r2SCAN meta-GGA predicts that Ga$_2$Cs$_3$F$_9$ [P6$_3$/mmc, #194] has an energy above hull of 0.0 meV/atom, a cohesive energy of 4.16 eV/atom and a density of 4.65 g/cm³.
r2SCAN meta-GGA predicts that HfOSe [P2$_1$3, #198] has an energy above hull of 65 meV/atom, a cohesive energy of 6.52 eV/atom, a density of 9.28 g/cm³ and a formation energy with spin-orbit coupling of -2.607 eV/atom.
r2SCAN meta-GGA predicts that (VO)2(SeO3)3 [P21/c] has an energy above hull of 0.0 meV/atom, a cohesive energy of 4.50 eV/atom and a density of 3.86 g/cm³.
r2SCAN meta-GGA gives PuRbF$_6$ [R-3, #148] an energy above hull of 0.0 meV/atom, a cohesive energy of 4.56 eV/atom, a density of 5.41 g/cm³ and a formation energy with spin-orbit coupling of -3.455 eV/atom.
r2SCAN+rVV10 predicts that TeSe$_2$ [P2$_1$, #4] has an energy above hull of 28 meV/atom, a cohesive energy of 2.62 eV/atom, a density of 5.07 g/cm³ and a formation energy with spin-orbit coupling of 0.015 eV/atom.
r2SCAN meta-GGA predicts that MgY$_2$S$_4$ [Pnma, #62] has an energy above hull of 23 meV/atom, a cohesive energy of 5.29 eV/atom and a density of 3.17 g/cm³. In experiments on MgY2S4 (Pnma), the density is 3.62 g/cm³ (α, Yb3S4 type, low-temperature modification, direct density measurement).
r2SCAN+U predicts that Li$_2$FeCO$_7$P [P-1, #2] has an energy above hull of 15 meV/atom and a density of 2.88 g/cm³.
r2SCAN+U predicts that V$_2$MgO$_4$ [Cm, #8] has an energy above hull of 38 meV/atom and a density of 4.23 g/cm³. In the lab, V2MgO4 (spinel, Fd-3m) shows a density of 4.246 g/cm³ (X-ray density).
r2SCAN+rVV10 predicts that C$_{10}$H$_{12}$N$_6$O$_4$S$_2$ [P-1, #2] has an energy above hull of 220 meV/atom, a cohesive energy of 4.71 eV/atom and a density of 1.68 g/cm³.
r2SCAN+U gives CrInCs$_2$F$_6$ [Fm-3m, #225] an energy above hull of 25 meV/atom and a density of 4.79 g/cm³.
r2SCAN meta-GGA gives TlKRb$_2$F$_6$ [C2/m, #12] an energy above hull of 0.0 meV/atom, a cohesive energy of 3.63 eV/atom, a density of 4.49 g/cm³ and a formation energy with spin-orbit coupling of -2.646 eV/atom.
r2SCAN meta-GGA predicts that LiTlSrF6 [P312] has an energy above hull of 60 meV/atom, a cohesive energy of 4.18 eV/atom, a density of 5.05 g/cm³ and a formation energy with spin-orbit coupling of -2.969 eV/atom.
r2SCAN meta-GGA gives Ag$_2$IrLiH$_6$ [P-3m1, #164] an energy above hull of 74 meV/atom, a cohesive energy of 2.95 eV/atom, a density of 5.72 g/cm³ and a formation energy with spin-orbit coupling of -0.104 eV/atom.
r2SCAN+U gives Bi2Fe2Al2O9 [Pbam] an energy above hull of 17 meV/atom, a density of 6.34 g/cm³ and a formation energy with spin-orbit coupling of -2.099 eV/atom.
r2SCAN+rVV10 predicts that Rb3AlSb2 [Ibam] has an energy above hull of 3 meV/atom, a cohesive energy of 2.52 eV/atom, a density of 3.62 g/cm³ and a formation energy with spin-orbit coupling of -0.551 eV/atom.
r2SCAN+rVV10 predicts that HgNO$_2$ [P2$_1$/c, #14] has an energy above hull of 147 meV/atom, a cohesive energy of 3.04 eV/atom, a density of 6.38 g/cm³ and a formation energy with spin-orbit coupling of -0.227 eV/atom.
r2SCAN+U gives SrCaFe2O5 [Pna21] an energy above hull of 0.0 meV/atom and a density of 4.53 g/cm³.
r2SCAN+U gives V$_5$MgO$_{12}$ [P1, #1] an energy above hull of 43 meV/atom and a density of 3.24 g/cm³.
r2SCAN meta-GGA gives glaserite-type Na$_2$BaMgP$_2$O$_8$ [P-3m1, #164] an energy above hull of 5 meV/atom, a cohesive energy of 5.33 eV/atom and a density of 3.87 g/cm³.
r2SCAN meta-GGA gives Ba$_2$CuAs$_2$O$_8$ [C2/m, #12] an energy above hull of 5 meV/atom, a cohesive energy of 4.85 eV/atom and a density of 4.56 g/cm³.
r2SCAN meta-GGA gives SrCu2(BO3)2 [I-42m] an energy above hull of 35 meV/atom, a cohesive energy of 5.65 eV/atom and a density of 4.08 g/cm³. Experiment gives it a density of 4.1 g/cm³ (tetragonal).
r2SCAN+rVV10 gives KNaPuCl6 [P-31c] an energy above hull of 10 meV/atom, a cohesive energy of 3.71 eV/atom, a density of 3.15 g/cm³ and a formation energy with spin-orbit coupling of -2.208 eV/atom.
r2SCAN meta-GGA predicts that Ca3MoN4 [Pmn21] has an energy above hull of 0.0 meV/atom, a cohesive energy of 5.09 eV/atom and a density of 3.46 g/cm³.
r2SCAN+U+rVV10 predicts that VTl$_2$NaBr$_6$ [R-3, #148] has an energy above hull of 18 meV/atom, a density of 5.40 g/cm³ and a formation energy with spin-orbit coupling of -1.111 eV/atom.
r2SCAN meta-GGA predicts that ScAgCaF$_6$ [P4$_2$nm, #102] has an energy above hull of 41 meV/atom, a cohesive energy of 5.11 eV/atom and a density of 3.68 g/cm³.
r2SCAN meta-GGA predicts that KAuO2 [Pmmm] has an energy above hull of 6 meV/atom, a cohesive energy of 3.40 eV/atom, a density of 7.01 g/cm³ and a formation energy with spin-orbit coupling of -0.936 eV/atom. Experimentally, KAuO2 (Pmmm) has a density of 7.06 g/cm³ (X-ray powder diffraction).
r2SCAN+rVV10 gives C$_{10}$H$_7$NS [P-1, #2] an energy above hull of 214 meV/atom, a cohesive energy of 5.28 eV/atom and a density of 1.41 g/cm³.
r2SCAN+U gives CrInNa$_2$O$_4$ [P2/m, #10] an energy above hull of 42 meV/atom and a density of 5.08 g/cm³.
r2SCAN meta-GGA gives Li2AgCaF8 [C2/m] an energy above hull of 68 meV/atom, a cohesive energy of 3.74 eV/atom and a density of 3.45 g/cm³.
r2SCAN+rVV10 predicts that HfCu$_2$Ba$_2$Se$_5$ [C2/m, #12] has an energy above hull of 0.0 meV/atom, a cohesive energy of 4.80 eV/atom, a density of 6.58 g/cm³ and a formation energy with spin-orbit coupling of -1.506 eV/atom.
r2SCAN+rVV10 gives PaTlCs$_2$S$_4$ [P2/m, #10] an energy above hull of 11 meV/atom, a cohesive energy of 4.38 eV/atom, a density of 5.39 g/cm³ and a formation energy with spin-orbit coupling of -1.480 eV/atom.
r2SCAN+rVV10 predicts that Ba$_2$PoO [P4/nmm, #129] has an energy above hull of 0.0 meV/atom, a cohesive energy of 4.84 eV/atom, a density of 6.34 g/cm³ and a formation energy with spin-orbit coupling of -2.354 eV/atom.